DFT results

r²SCAN gives CaRu2CP (Cmcm) a field gradient Vzz (Ca) of 1.35 ×10²¹ V/m², a field gradient's asymmetry (Ca) of 0.01, a quadrupole coupling size (Ca) of 1.33 MHz, a highest NQR line (Ca) of 0.285 MHz, a field gradient Vzz (Ru) of -7.47 ×10²¹ V/m² and a field gradient's asymmetry (Ru) of 0.89. r²SCAN predicts that CsMo3S3 (P63/m) has a field gradient Vzz (Cs) of 6.76 ×10²¹ V/m², a field gradient's asymmetry (Cs) of 0.00, a quadrupole coupling size (Cs) of 0.560 MHz, a highest NQR line (Cs) of 0.120 MHz, a field gradient Vzz (Mo) of 6.79 ×10²¹ V/m² and a field gradient's asymmetry (Mo) of 0.74. r²SCAN predicts that Ti3In2Al (P4/mmm) has a field gradient Vzz (In) of -12.3 ×10²¹ V/m², a field gradient's asymmetry (In) of 0.00, a quadrupole coupling size (In) of 229 MHz, a highest NQR line (In) of 38.2 MHz, a field gradient Vzz (Al) of -2.46 ×10²¹ V/m² and a field gradient's asymmetry (Al) of 0.00. r²SCAN gives SrFeCoSi2 (I-4m2) a field gradient Vzz (Sr) of -5.05 ×10²¹ V/m², a field gradient's asymmetry (Sr) of 0.00, a quadrupole coupling size (Sr) of 37.2 MHz, a highest NQR line (Sr) of 6.21 MHz, a field gradient Vzz (Fe) of 1.92 ×10²¹ V/m² and a field gradient's asymmetry (Fe) of 0.00. r2SCAN+rVV10 gives Ag2MgInTe4 (I-4) a field gradient Vzz (Mg) of -0.15 ×10²¹ V/m², a field gradient's asymmetry (Mg) of 0.00, a quadrupole coupling size (Mg) of 0.730 MHz, a highest NQR line (Mg) of 0.219 MHz, a field gradient Vzz (In) of -0.64 ×10²¹ V/m² and a field gradient's asymmetry (In) of 0.00. r²SCAN predicts that CaRh2Ge2 (P4/nmm) has a field gradient Vzz (Ca) of 0.69 ×10²¹ V/m², a field gradient's asymmetry (Ca) of 0.00, a quadrupole coupling size (Ca) of 0.685 MHz and a highest NQR line (Ca) of 0.147 MHz. r²SCAN predicts that LaYPdAu (Amm2) has a field gradient Vzz (La) of -6.39 ×10²¹ V/m², a quadrupole coupling size (La) of 31.8 MHz, a highest NQR line (La) of 6.77 MHz, a field gradient Vzz (Y) of 1.05 ×10²¹ V/m² and a field gradient's asymmetry (Y) of 0.30. r2SCAN+rVV10 gives C8H7N3O (P21/c) a field gradient Vzz (O) of 14.3 ×10²¹ V/m², a field gradient's asymmetry (O) of 0.52, a quadrupole coupling size (O) of 8.85 MHz and a highest NQR line (O) of 2.53 MHz. r2SCAN+rVV10 predicts that BaAuGeTe3 (P21/m) has a field gradient Vzz (Ba) of -3.73 ×10²¹ V/m², a field gradient's asymmetry (Ba) of 0.55, a quadrupole coupling size (Ba) of 21.3 MHz, a highest NQR line (Ba) of 11.2 MHz, a field gradient Vzz (Ge) of -4.13 ×10²¹ V/m² and a field gradient's asymmetry (Ge) of 0.20. r2SCAN+rVV10 predicts that Cu(SCN)2 (P-1) has a field gradient Vzz (N) of -2.36 ×10²¹ V/m², a field gradient's asymmetry (N) of 0.87, a quadrupole coupling size (N) of 1.17 MHz, a highest NQR line (N) of 1.13 MHz, a field gradient Vzz (S) of 19.7 ×10²¹ V/m² and a field gradient's asymmetry (S) of 0.53. r2SCAN+U gives CeAc2CrO6 (Fm-3m) a field gradient Vzz (Cr) of 0.01 ×10²¹ V/m², a field gradient Vzz (Ac) of 0.02 ×10²¹ V/m², a field gradient Vzz (O) of -2.30 ×10²¹ V/m², a field gradient's asymmetry (O) of 0.02, a quadrupole coupling size (O) of 1.42 MHz and a highest NQR line (O) of 0.427 MHz. r2SCAN+rVV10 gives ordered Mg0.75Cd0.25Te (P-43m) a field gradient Vzz (Mg) of -0.094 ×10²¹ V/m², a field gradient's asymmetry (Mg) of 0.00, a quadrupole coupling size (Mg) of 0.450 MHz, a highest NQR line (Mg) of 0.135 MHz, a field gradient Vzz (Cd) of 0.00 ×10²¹ V/m² and a field gradient Vzz (Te) of 9.66 ×10²¹ V/m². r2SCAN+U predicts that LiCuPdF6 (Pc) has a field gradient Vzz (Li) of 0.122 ×10²¹ V/m², a field gradient's asymmetry (Li) of 0.60, a quadrupole coupling size (Li) of 0.118 MHz, a highest NQR line (Li) of 0.062 MHz, a field gradient Vzz (Cu) of -24.4 ×10²¹ V/m² and a field gradient's asymmetry (Cu) of 0.20. r²SCAN gives TlZnRhF6 (Imma) a field gradient Vzz (Tl) of -4.95 ×10²¹ V/m², a field gradient's asymmetry (Tl) of 0.29, a field gradient Vzz (Zn) of -3.73 ×10²¹ V/m², a field gradient's asymmetry (Zn) of 0.00, a quadrupole coupling size (Zn) of 11.0 MHz and a highest NQR line (Zn) of 3.30 MHz. r²SCAN predicts that CaAgO2 (Cmme) has a field gradient Vzz (Ag) of -6.12 ×10²¹ V/m², a field gradient's asymmetry (Ag) of 0.06, a field gradient Vzz (Ca) of -3.08 ×10²¹ V/m², a field gradient's asymmetry (Ca) of 0.38, a quadrupole coupling size (Ca) of 3.04 MHz and a highest NQR line (Ca) of 0.642 MHz. r²SCAN gives K4IrO4 (C2/m) a field gradient Vzz (O) of -7.37 ×10²¹ V/m², a field gradient's asymmetry (O) of 0.06, a quadrupole coupling size (O) of 4.56 MHz and a highest NQR line (O) of 1.37 MHz.